Compound & Symmetry & System & Method & Result \\
\hline
Ca3Pd3Zn & Cmcm & - & r2SCAN meta-GGA & permittivity at 633 nm (ε1) -6.0; permittivity at 633 nm (ε2) 8.3 \\
α-VIr & Cmmm & - & r2SCAN meta-GGA & shear modulus 133 GPa; Young's modulus 344 GPa \\
I4/mmm Ba$_{2}$SnO$_{4}$(001) on top of P$\bar{4}$3n Ag$_{3}$PO$_{4}$(100) & - & - & r2SCAN+rVV10 with HSE06 band edges & valence offset (film less substrate) -0.479 eV; conduction offset (film less substrate) 2.17 eV \\
VPd5Te & P4/mmm & -0.75% uniaxial strain along [001] & HSE06 hybrid DFT & calculated band gap 0.00 eV \\
dicesium uranium hexachloride (Cs2UCl6) & P-3m1 & - & r2SCAN+U & bulk over shear modulus 1.97; longitudinal sound speed 2.44 km/s; transverse sound speed 1.34 km/s; mean sound speed 1.50 km/s; Debye temperature 138 K; minimum lattice thermal conductivity 0.27 W/(m K) \\
V$_{2}$SiO$_{4}$ & Pmma, orthorhombic & - & r2SCAN meta-GGA & magnetic moment 0.00 μB per atom \\
V$_{2}$PTe$_{2}$ & R$\bar{3}$m, rhombohedral & - & r2SCAN with spin–orbit coupling & orbital moments (spins along [0.50 1 0], V) -0.004 μB \\
Ge$_{4}$Se$_{3}$S & P$\bar{1}$, triclinic & F$_{Se}$ defect, Wyckoff 2i, at 0.3 0.81 0.85 in direct coordinates & r2SCAN+rVV10 with HSE06 band edges & emission width at 300 K (hole capture at charge -1) 0.24 eV \\